First-principles data

Calculations on cubic Mo3Ga(100) with a cubic HfRu(100) overlayer with r2SCAN+rVV10 yield an ideal work of separation (W_sep) of 4.76 J/m2, a smallest cross-interface atomic separation of 2.42 Å and a Φ(HfRu) − Φ(Mo3Ga) of -0.0313 eV.